{"formula": "CrHgO4", "sg": "#14", "xc": "r2SCAN+rVV10", "net spin moment [μ_B/atom]": 0.0}
{"formula": "ordered CoAs0.25P0.75", "sg": "#6", "xc": "r2SCAN", "net spin moment [μ_B/atom]": 0.2}
{"formula": "AlTi6Mg", "sg": "#187", "xc": "PBE", "net spin moment [μ_B/atom]": 0.0}
{"formula": "HgPb4Te5", "sg": "#166", "xc": "r2SCAN+rVV10", "net spin moment [μ_B/atom]": 0.0}
{"formula": "ZnRhPa", "sg": "#194", "xc": "r2SCAN", "net spin moment [μ_B/atom]": 0.0}
{"formula": "KCo2As2", "sg": "I4/mmm", "xc": "PBEsol", "net spin moment [μ_B/atom]": 0.0}
{"formula": "SnZrO3", "sg": "#160", "xc": "r2SCAN+rVV10", "net spin moment [μ_B/atom]": 0.0}
{"formula": "Cd(OH)Br", "sg": "P21/c", "xc": "r2SCAN+rVV10", "net spin moment [μ_B/atom]": 0.0}
{"formula": "TiNa2O3", "sg": "#70", "xc": "r2SCAN+rVV10", "net spin moment [μ_B/atom]": 0.0}
{"formula": "TaK3S4", "sg": "#217", "xc": "HSEsol", "net spin moment [μ_B/atom]": 0.0}
{"formula": "SrCaLu2O5", "sg": "Cmcm", "xc": "PBE", "net spin moment [μ_B/atom]": 0.0}
{"formula": "Mn5Fe2S8", "sg": "P-42m", "xc": "r2SCAN+rVV10", "net spin moment [μ_B/atom]": 1.0}